[RPA+ on r2SCAN's orbitals] Al2O3, Au migration by the interstitial mechanism, θ-phase, charge +1 (remark: this method missed its lab check): migration energy barrier in the [0 1 0] direction = 0.40 eV
[DFT-HSE06] zinc blende ZnSe, diffusion of zinc-site aluminum via zinc vacancies, q = -1: ΔEm for 3D migration = 1.52 eV, energy of the highest-lying transition state in which the impurity atom moves = 1.52 eV